Compound; System; Method; Remark; Minimum stable charge [e]
monoclinic zirconium dioxide; vacancy–Cl defect pair (V_O–Cl_O); HSE06 hybrid DFT; shallow levels aren't counted; -2